First-principles data

Li₂BaMnV₂O₈ (space group P3̄) / r²SCAN+U / electron mass (in the ab plane) 7.7 m_e / electron mass (along c) 18 m_e
LaGdN₂ (space group R3̄m) / r2SCAN / electron mass (in the ab plane) 0.22 m_e / electron mass (along c) 0.24 m_e
Ba₃CaTa₂O₉ (space group P3̄m1) / r2SCAN / electron mass (in the ab plane) 0.80 m_e / electron mass (along c) 1.1 m_e
PdPuCl₆ (space group C2/m) / r²SCAN+rVV10 / electron mass (at 2° from a) 8.1 m_e
FrAgMgS2 (space group Cmme) / r²SCAN+rVV10 / electron mass (along b) 0.42 m_e / electron mass (along a) 0.44 m_e / electron mass (along c) 0.63 m_e
Pa2SnS6 (space group C2/c) / r²SCAN+rVV10 / electron mass (at 5° from the normal to the ab plane) 5.2 m_e / electron mass (at 5° from a) 10 m_e / electron mass (along b) 32 m_e
BaInNbO₅ (space group C2/c) / r2SCAN / electron mass (along b) 0.51 m_e / electron mass (at 3° from [101]) 0.57 m_e / electron mass (along [10−1]) 0.97 m_e
C9H12Cl2N4 (space group P-1) / r²SCAN+rVV10 / electron mass (at 14° from b) 3.6 m_e / electron mass (at 18° from the normal to the bc plane) 13 m_e
MnSe₅ (space group P2/m) / r²SCAN+rVV10 / electron mass (at 17° from a) 0.41 m_e / electron mass (along b) 0.43 m_e / electron mass (at 17° from the normal to the ab plane) 2.5 m_e
Cu2TiS3 (space group P21/m) / r²SCAN+rVV10 / electron mass (along b) 0.55 m_e / electron mass (at 5° from c) 1.6 m_e / electron mass (at 5° from the normal to the bc plane) 4.7 m_e
Cs₂Sc₂HfS₆ (space group C2/m) / r²SCAN+rVV10 / electron mass (along b) 0.49 m_e / electron mass (at 4° from the normal to the bc plane) 0.76 m_e / electron mass (at 4° from c) 1.4 m_e
Li3NiMn3O8 (space group P-1) / r²SCAN+U / electron mass (at 24° from the normal to the ab plane) 0.92 m_e / electron mass (at 4° from a) 1.4 m_e / electron mass (at 13° from [1−11]) 1.6 m_e
CaIn₂Se₄ (space group I422) / r²SCAN+rVV10 / electron mass (in the ab plane) 0.67 m_e / electron mass (along c) 0.17 m_e
ordered K₀.₅Na₀.₅I (space group R3̄m) / r²SCAN+rVV10 / electron mass (in the ab plane) 0.32 m_e / electron mass (along c) 0.31 m_e
Sr₂CrO₄ (space group Pnma) / r²SCAN+U / electron mass (along c) 1.1 m_e / electron mass (along b) 1.2 m_e / electron mass (along a) 1.3 m_e
RaCaBr4 (space group P2/c) / r²SCAN+rVV10 / electron mass (at 7° from the normal to the ab plane) 0.35 m_e / electron mass (across that direction) 0.36 m_e